DFT results

At the DFT (r2SCAN) level, V6O11F (Amm2) shows a volume of the conventional unit cell of 357.5 Å³, a number of atoms in the cell of 36 and a volume per atom of 9.930 Å³.

According to DFT-PBEsol, SrCa2NSb (P4/mmm) has a volume of the unit cell of 119.8 Å³ and a number of formula units Z of 1.

According to PET-OMat-S (machine-learned potential), CdMg2O3 (P3m1) has a volume of the unit cell (Z = 1) of 82.50 Å³.

At the DFT (r2SCAN) level, V2CoIr2CuAl2 (P-4m2) shows a cell volume V of 104.9 Å³ and a number of atoms in the cell of 8.

At the r²SCAN+rVV10 level, KLa2Te3 (P63/mmc) shows a unit cell volume of 440.8 Å³, a number of atoms in the cell of 12 and a volume per atom of 36.73 Å³.

At the r²SCAN+rVV10 level, Cs3RbCl4 (Cmmm) shows a volume of the unit cell (16 atoms) of 638.4 Å³ and a volume per atom of 39.90 Å³.

According to DFT-PBEsol, PbSnMgSe3 (P2_1/m) has a unit cell volume of 336.2 Å³, a number of formula units Z of 2 and a volume per atom of 28.02 Å³.

According to DFT-PBEsol, GaInAl2N4 (C2/m) has a unit cell volume of 154.9 Å³, a number of formula units Z of 2 and a volume per atom of 9.683 Å³.

At the DFT (r2SCAN) level, Y2Sn(CN2)4 (P21/m) shows a conventional cell volume of 407.7 Å³ and a number of atoms in the cell of 30.

According to DFT (r2SCAN), IrPtSi2 (Pmn2_1) has a unit-cell volume of 117.0 Å³ and a number of atoms in the cell of 8.

According to DFT (r2SCAN), CsV3GeSb4 (P6/mmm) has a cell volume V (Z = 1) of 242.9 Å³.

At the DFT (r2SCAN) level, scandium orthoniobate (I4_1md) shows a conventional cell volume of 285.4 Å³ and a number of formula units Z of 4.

According to DFT (r2SCAN), LaNb2N4 (Cmcm) has a unit cell volume (Z = 4) of 349.7 Å³.

According to DFT-PBEsol, La6InPb2 (P-62m) has a conventional cell volume of 293.6 Å³ and a number of formula units Z of 1.

According to PET-OMat-S (machine-learned potential), Os2CrFeSb6As2 (Cm) has a conventional cell volume of 489.4 Å³ and a number of formula units Z of 2.

At the r²SCAN-L level, In2Al4N3As3 (P3m1) shows a volume of the conventional unit cell (12 atoms) of 216.3 Å³.

At the DFT-PBE level, sulvanite-type copper tantalum sulfide shows a unit-cell volume (Z = 1) of 172.4 Å³.

According to SevenNet-0 (machine-learned potential), Cr3Te4 (R-3) has a volume of the unit cell (hexagonal axes, Z = 6) of 1014 Å³.

At the DFT (LDA) level, BaSrSbI (R3m) shows a unit cell volume (hexagonal axes, Z = 3) of 472.8 Å³.

According to DFT (r2SCAN), PbBiInO6 (P42nm) has a volume of the unit cell of 244.6 Å³ and a number of formula units Z of 2.

At the PET-OMAD-S (machine-learned potential) level, ZrTaSi4 (F222) shows a volume of the unit cell (24 atoms) of 364.3 Å³.

At the DFT (r2SCAN) level, Ga5Sn3 (P4/mmm) shows a cell volume of 171.8 Å³ and a number of atoms in the cell of 8.

According to DFT (r2SCAN), VRuNi (P-6m2) has a unit cell volume (Z = 1) of 37.23 Å³.

At the DFT-PBEsol level, La4Au3Zn (Pmm2) shows a unit-cell volume (8 atoms) of 212.0 Å³.